First-principles data

Within r2SCAN, RhZn3 (space group I4/mmm) is found to have a unit cell volume (Z = 2) of 107.8 Å³.
Within PET-OMATPES (a learned potential that was trained on r2SCAN), at its own relaxed structure and not DFT's, ScAg2 (space group I4/mmm) is found to have a cell volume of 111.8 Å³ and a number of atoms in the cell of 6.